| Compound | Space group | Case | Method | Remark | Defect formation energy at mid-gap [eV] |
|---|---|---|---|---|---|
| In$_2$Te$_5$(I) | Cc, No. 9 | Vac$_{\mathrm{In}}$ center, Wyck. 4a, frac. coords. 0.01 0.38 0.17, most defect-favoring growth limit | r2SCAN+rVV10 with HSE06 band edges | - | 1.15 |
| grossite (CaAl$_4$O$_7$) | - | Vac$_{\mathrm{O}}$ center, 4e site at (0, 0.47, 0.25), most favorable growth conditions for the defect | r2SCAN with HSE06 band edges | further charges may be stable | 0.29 |
| silver zinc gallium telluride (AgZnGaTe$_3$) | Cm, No. 8 | N$_{\mathrm{Te}}$ center, Wyck. 2a, frac. coords. 0.83 0 0.08, most defect-favoring growth limit | r2SCAN+rVV10 with HSE06 band edges | - | 2.25 |
| 2H-CuInO$_2$ | P6$_3$/mmc, No. 194 | O$_{\mathrm{i}}$ center, optimal growth conditions for forming the defect | r2SCAN with HSE06 band edges | - | 0.83 |
| magnesium titanium nitride (MgTiN$_2$) | R$\bar{3}$m, No. 166 | Vac$_{\mathrm{Ti}}$ center, optimal growth conditions for forming the defect | r2SCAN with HSE06 band edges | By its imaginary polar vibration the perfect crystal would distort at 0 K, and these numbers are for the undistorted form | 5.44 |
| rubidium copper titanium sulfide (Rb$_2$Cu$_2$TiS$_4$) | P4$_2$/mcm, No. 132 | H$_{\mathrm{i}}$ center, optimal growth conditions for forming the defect | r2SCAN with HSE06 band edges | further charges may be stable | 1.90 |
| yttrium scandium nitride (YSc$_2$N$_3$) | P$\bar{3}$m1, No. 164 | Vac$_{\mathrm{Sc}}$ center, optimal growth conditions for forming the defect | r2SCAN with HSE06 band edges | further charges may be stable | 6.31 |
| gallium titanium oxide (Ga$_4$TiO$_8$) | C2/m, No. 12 | Ti$_{\mathrm{Ga}}$ center, 4i site, fractional coordinates 0.24, 0, 0.64, growth regime where this defect forms most readily | r2SCAN with HSE06 band edges | further charges may be stable | -1.19 |
| Sc2S3 | Fddd | interstitial H, in the growth that favours it most | r2SCAN with HSE06 band edges | further charges may be stable | 0.89 |
| C12H10CdN2O8 | P2/c | N vacancy, in equilibrium with the phases into which the crystal would decompose | r2SCAN+rVV10 with HSE06 band edges | Its formation energy is below zero at every Fermi level, so either the crystal takes up this defect in bulk, or a competing phase that would limit it isn't listed | -0.29 |
| Sr$_3$GeO$_5$ | P4/ncc, No. 130 | Vac$_{\mathrm{O}}$ center, Wyckoff 4c, x = 0.25, y = 0.25, z = 0.29, in the chemical potential limit that most favors the defect | r2SCAN with HSE06 band edges | further charges may be stable | 0.36 |
| sodium lithium copper bromide (NaLi$_2$CuBr$_4$) | I$\bar{4}$2m, No. 121 | Na$_{\mathrm{Cu}}$ center, in equilibrium with the host's decomposition products | r2SCAN+rVV10 with HSE06 band edges | - | 0.23 |
| HfSiO$_4$ | I4$_1$/amd, No. 141 | Cl$_{\mathrm{i}}$ center, optimal growth conditions for forming the defect | r2SCAN with HSE06 band edges | - | 6.52 |
| yttrium gallium sulfide (Y$_3$GaS$_6$) | Cmc2$_1$, No. 36 | S$_{\mathrm{i}}$ center, optimal growth conditions for forming the defect | r2SCAN with HSE06 band edges | - | 1.26 |
| Ag$_2$Al$_2$SeS$_3$ | C2, No. 5 | Se$_{\mathrm{S}}$ center, Wyckoff 4c, x = 0.25, y = 0.27, z = 0.7, in the chemical potential limit that most favors the defect | r2SCAN with HSE06 band edges | - | 0.02 |
| zinc-blende Ge$_{0.5}$Si$_{0.5}$ | - | Ar$_{\mathrm{i}}$ center, optimal growth conditions for forming the defect | r2SCAN with HSE06 band edges | - | 5.94 |
| C$_{10}$H$_8$Dy$_2$N$_4$O$_{14}$S | C2/c, No. 15 | Vac$_{\mathrm{O}}$ center, Wyckoff site 8f, x = 0.24, y = 0.4, z = 0.68, chemical potentials fixed by the decomposition phases | r2SCAN+rVV10 with HSE06 band edges | further charges may be stable | 1.62 |
| BiPS$_4$ | Ibca, No. 73 | Zr$_{\mathrm{Bi}}$ center, 8e site at (0, 0.25, 0.11), most favorable growth conditions for the defect | r2SCAN+rVV10 with HSE06 band edges | further charges may be stable | 0.23 |
| wurtzite InSb | P6$_3$mc, No. 186 | Te$_{\mathrm{Sb}}$ center, optimal growth conditions for forming the defect | r2SCAN+rVV10 with HSE06 band edges | - | 0.11 |
| β-GaSe | P6$_3$/mmc, No. 194 | Sb$_{\mathrm{Se}}$ center, optimal growth conditions for forming the defect | r2SCAN+rVV10 with HSE06 band edges | - | 0.64 |
| diamond-cubic Ge | - | Vac$_{\mathrm{Ge}}$ center, optimal growth conditions for forming the defect | r2SCAN with HSE06 band edges | In silicon so small a cell misses the pairing of the vacancy's bonds, so +1 comes out stable, which it isn't, and in r2SCAN the levels were 0.4 eV off | 2.71 |
| YCuSe2 | P2/m | interstitial H, in the growth that favours it most | r2SCAN with HSE06 band edges | further charges may be stable | 1.94 |
| magnesium phosphide (MgP$_4$) | P2$_1$/c, No. 14 | As$_{\mathrm{P}}$ center, 4e site at (0.25, 0.21, 0.75), most favorable growth conditions for the defect | r2SCAN with HSE06 band edges | - | 0.11 |
| Ag3Sn2Si3P6 | I-43m | S on P's site, in the growth that favours it most | r2SCAN with HSE06 band edges | - | 1.34 |
| Mg$_3$Se$_2$S | Cc, No. 9 | Fe$_{\mathrm{Mg}}$ center, Wyck. 4a, frac. coords. 0.0 0.24 0.51, most defect-favoring growth limit | r2SCAN+rVV10 with HSE06 band edges | - | 0.44 |
| FePS | P2$_1$/c, No. 14 | Vac$_{\mathrm{Fe}}$ center, optimal growth conditions for forming the defect | r2SCAN with HSE06 band edges | further charges may be stable | 2.66 |
| scheelite LuNbO4 | I41/a | Zr on Lu's site, in the growth that favours it most | r2SCAN with HSE06 band edges | further charges may be stable | -1.17 |
| CdAlSbTe | R3m, No. 160 | Te$_{\mathrm{Sb}}$ center, optimal growth conditions for forming the defect | r2SCAN+rVV10 with HSE06 band edges | - | 0.43 |
| ScOCl | Pmmn, No. 59 | S$_{\mathrm{Cl}}$ center, optimal growth conditions for forming the defect | r2SCAN+rVV10 with HSE06 band edges | - | 1.34 |
| potassium hafnium hydride (K$_2$HfH$_6$) | P$\bar{6}$2m, No. 189 | H$_{\mathrm{i}}$ center, in equilibrium with the host's decomposition products | r2SCAN with HSE06 band edges | - | 1.46 |
| Cu2HfSe3 | C2/m | Gd on Cu's site, site 4i at 0.29 0 0.56, in the growth that favours it most | r2SCAN with HSE06 band edges | - | 1.82 |
| rubidium terbium scandium telluride (Rb$_2$TbScTe$_4$) | P2/m, No. 10 | H$_{\mathrm{i}}$ center, optimal growth conditions for forming the defect | r2SCAN+rVV10 with HSE06 band edges | further charges may be stable | 1.83 |